Simulation summary

LiLuCu2As2 (P-3m1, no. 164)
functional: r2SCAN meta-GGA
Li-site V_zz: 0.03 ×10²¹ V/m²
Lu-site V_zz: 0.81 ×10²¹ V/m²
EFG asymmetry parameter η at the Lu site: 0.00
abs(C_Q) for Lu: 68.1 MHz
position of the highest-frequency peak in the lutetium NQR spectrum: 14.6 MHz
Cu-site V_zz: 2.65 ×10²¹ V/m²

SrMg5Ge2 (Immm)
functional: r2SCAN meta-GGA
Sr-site V_zz: 3.81 ×10²¹ V/m²
EFG asymmetry parameter η at the Sr site: 0.07
abs(C_Q) for Sr: 28.1 MHz
position of the highest-frequency peak in the strontium NQR spectrum: 4.68 MHz
Ge-site V_zz: -2.63 ×10²¹ V/m²
EFG asymmetry parameter η at the Ge site: 0.10